First-principles data

At the r2SCAN+rVV10 with HSE06 band edges level, a Sb-on-Al antisite in cubic Al4As3Sb (#215) shows an unpaired electron count at charge +2 of 0.00, an unpaired electron count at charge +1 of 1 and an unpaired electron count at charge 0 of 0.00.

According to r2SCAN with HSE06 band edges, a Li dopant on a Mg site in rhombohedral magnesium orthotellurate (#146) (site 3a at 0 0 0.49) (remark: further charges may be stable) has an unpaired electron count at charge 0 of 1 and an unpaired electron count at charge -1 of 0.00.

At the r2SCAN with HSE06 band edges level, C on O's site in Ba3(VO)2(PO4)4 (P-1) (site 2i at 0.05 0.48 0.13) (remark: further charges may be stable) shows an unpaired electron count at charge +3 of 1, an unpaired electron count at charge +2 of 0.00 and an unpaired electron count at charge +1 of 1.

According to r2SCAN with HSE06 band edges, a Zn vacancy in monoclinic As2O9Zn4 (#14) (site 4e at 0.29 0.74 0.96) has an unpaired electron count at charge +3 of 1, an unpaired electron count at charge +2 of 0.00, an unpaired electron count at charge 0 of 0.00, an unpaired electron count at charge -1 of 1 and an unpaired electron count at charge -2 of 0.00.

According to r2SCAN with HSE06 band edges, a Zn vacancy in triclinic AgGaS5Zn3 (#1) (site 1a at 0.01 0.79 0.41) (remark: further charges may be stable) has an unpaired electron count at charge +2 of 0.00, an unpaired electron count at charge 0 of 0.00, an unpaired electron count at charge -1 of 1 and an unpaired electron count at charge -2 of 0.00.

At the r2SCAN with HSE06 band edges level, a Si dopant on a vanadium site in triclinic BaO21V8 (#2) (site 2i at 0.46 0.18 0.08) shows an unpaired electron count at charge +2 of 1, an unpaired electron count at charge +1 of 0.00, an unpaired electron count at charge 0 of 1 and an unpaired electron count at charge -1 of 0.00.

At the r2SCAN with HSE06 band edges level, interstitial Ag in monoclinic AgO5PSn (#15) (remark: further charges may be stable) shows an unpaired electron count at charge +1 of 0.00 and an unpaired electron count at charge 0 of 1.

At the r2SCAN with HSE06 band edges level, interstitial S in HP2-silicon disulfide (#14) shows an unpaired electron count at charge +1 of 1, an unpaired electron count at charge 0 of 0.00 and an unpaired electron count at charge -2 of 0.00.

At the r2SCAN with HSE06 band edges level, a W dopant on a Nb site in tetragonal dysprosium niobate (#88) shows an unpaired electron count at charge +1 of 0.00 and an unpaired electron count at charge 0 of 1.

At the r2SCAN+rVV10 with HSE06 band edges level, F on Se's site in WSeS (P-3m1) shows an unpaired electron count at charge +1 of 0.00, an unpaired electron count at charge 0 of 1 and an unpaired electron count at charge -1 of 0.00.

According to r2SCAN with HSE06 band edges, an O dopant on a P site in alpha-cadmium diphosphide (site 4a at 0.01 0.73 0.15) has an unpaired electron count at charge +1 of 0.00, an unpaired electron count at charge 0 of 1 and an unpaired electron count at charge -1 of 0.00.

At the r2SCAN+rVV10 with HSE06 band edges level, a Mg vacancy in cubic CdMg3Te4 (#215) (remark: further charges may be stable) shows an unpaired electron count at charge +2 of 0.00, an unpaired electron count at charge -1 of 1 and an unpaired electron count at charge -2 of 0.00.

At the r2SCAN with HSE06 band edges level, a Ta vacancy in rhombohedral Li8Nb7O24Ta (#146) (remark: further charges may be stable) shows an unpaired electron count at charge +3 of 2, an unpaired electron count at charge +2 of 1, an unpaired electron count at charge 0 of 1 and an unpaired electron count at charge -5 of 0.00.

According to r2SCAN with HSE06 band edges, Ag vacancy in Ag2(NO3)Br (Pnma) (site 4c at 0.26 0.25 0.97) (remark: further charges may be stable; By its imaginary polar vibration the perfect crystal would distort at 0 K, and these numbers are for the undistorted form) has an unpaired electron count at charge 0 of 1 and an unpaired electron count at charge -1 of 0.00.

At the r2SCAN with HSE06 band edges level, a Li dopant on a Be site in orthorhombic BeSeO3·H2O (#19) shows an unpaired electron count at charge +1 of 0.00, an unpaired electron count at charge 0 of 1 and an unpaired electron count at charge -1 of 0.00.

According to r2SCAN with HSE06 band edges, interstitial Ge in tetragonal Ga2GeSe (#122) has an unpaired electron count at charge +2 of 0.00, an unpaired electron count at charge +1 of 1, an unpaired electron count at charge 0 of 0.00 and an unpaired electron count at charge -2 of 0.00.

According to r2SCAN with HSE06 band edges, W on Nb's site in Ba3MgNb2O9 (P-3m1) (remark: further charges may be stable) has an unpaired electron count at charge +1 of 0.00 and an unpaired electron count at charge 0 of 1.

According to r2SCAN with HSE06 band edges, a Ti-on-As antisite in monoclinic titanium pyroarsenate (#15) has an unpaired electron count at charge +2 of 1, an unpaired electron count at charge +1 of 0.00 and an unpaired electron count at charge -1 of 0.00.

At the r2SCAN with HSE06 band edges level, F on O's site in BaPdTeO6 (P312) shows an unpaired electron count at charge +1 of 0.00, an unpaired electron count at charge 0 of 1 and an unpaired electron count at charge -1 of 0.00.

According to r2SCAN with HSE06 band edges, a Zr dopant on a Bi site in rhombohedral cesium hexafluorobismuthate (#148) has an unpaired electron count at charge +1 of 0.00, an unpaired electron count at charge 0 of 1 and an unpaired electron count at charge -1 of 0.00.

According to r2SCAN with HSE06 band edges, a Hf dopant on an Y site in orthorhombic yttrium fluoride (#62) has an unpaired electron count at charge +1 of 0.00, an unpaired electron count at charge 0 of 1, an unpaired electron count at charge -1 of 0.00, an unpaired electron count at charge -2 of 1 and an unpaired electron count at charge -3 of 0.00.

At the r2SCAN+rVV10 with HSE06 band edges level, Mg vacancy in Mg2Al2S5 (P-3m1) (remark: further charges may be stable) shows an unpaired electron count at charge +3 of 1, an unpaired electron count at charge +2 of 0.00, an unpaired electron count at charge 0 of 0.00, an unpaired electron count at charge -1 of 1 and an unpaired electron count at charge -2 of 0.00.

At the r2SCAN+rVV10 with HSE06 band edges level, an interstitial H atom in tetragonal Ba2Se2Te (#139) shows an unpaired electron count at charge +1 of 0.00, an unpaired electron count at charge 0 of 1 and an unpaired electron count at charge -1 of 0.00.

According to r2SCAN with HSE06 band edges, a Sn dopant on an In site in rhombohedral InS6Sc3 (#146) has an unpaired electron count at charge +1 of 0.00, an unpaired electron count at charge 0 of 1 and an unpaired electron count at charge -1 of 0.00.

At the r2SCAN with HSE06 band edges level, interstitial N in monoclinic Al7N8Sc (#8) shows an unpaired electron count at charge +2 of 1, an unpaired electron count at charge +1 of 2, an unpaired electron count at charge 0 of 1, an unpaired electron count at charge -1 of 0.00 and an unpaired electron count at charge -3 of 0.00.

According to r2SCAN with HSE06 band edges, a S dopant on a P site in monoclinic magnesium tetraphosphide (#14) (site 4e at 0.25 0.21 0.75) has an unpaired electron count at charge +1 of 0.00, an unpaired electron count at charge 0 of 1 and an unpaired electron count at charge -1 of 0.00.

At the r2SCAN with HSE06 band edges level, a vanadium dopant on a Ge site in trigonal GeO8Si3 (#154) shows an unpaired electron count at charge +1 of 0.00, an unpaired electron count at charge 0 of 1 and an unpaired electron count at charge -1 of 2.

According to r2SCAN with HSE06 band edges, As on B's site in cubic BAs (F-43m) (remark: further charges may be stable) has an unpaired electron count at charge +2 of 0.00, an unpaired electron count at charge +1 of 1 and an unpaired electron count at charge 0 of 0.00.

At the r2SCAN with HSE06 band edges level, a N dopant on an O site in triclinic In2O16Rb2Te6 (#2) (site 2i at 0.23 0.57 0.73) shows an unpaired electron count at charge +3 of 2, an unpaired electron count at charge +2 of 1, an unpaired electron count at charge +1 of 0.00, an unpaired electron count at charge 0 of 1 and an unpaired electron count at charge -1 of 0.00.

According to r2SCAN with HSE06 band edges, a F dopant on an O site in triclinic Al4Ba3O9 (#2) (site 2i at 0.04 0.79 0.37) (remark: further charges may be stable) has an unpaired electron count at charge +1 of 0.00 and an unpaired electron count at charge 0 of 1.

According to r2SCAN with HSE06 band edges, interstitial Ta in monoclinic O6SnTa2 (#15) has an unpaired electron count at charge +5 of 0.00, an unpaired electron count at charge +4 of 1, an unpaired electron count at charge +3 of 0.00 and an unpaired electron count at charge 0 of 1.

According to r2SCAN with HSE06 band edges, a Si vacancy in tetragonal CuInS4Si (#82) (remark: further charges may be stable) has an unpaired electron count at charge +2 of 0.00, an unpaired electron count at charge +1 of 1, an unpaired electron count at charge 0 of 0.00 and an unpaired electron count at charge -2 of 0.00.